Crystal; Symmetry; Theory; Result
KLaIn2Cl6; No. 146; r2SCAN meta-GGA; bulk modulus B0 11 GPa
Bi2Mg16Cd7Te23(010); No. 1; r2SCAN meta-GGA; surface energy per unit area 0.3 J m⁻²